Na2Ti2Sb2O in I4/mmm | PBE+D3 | Ti spin magnetic moment m_s: 0.24 μB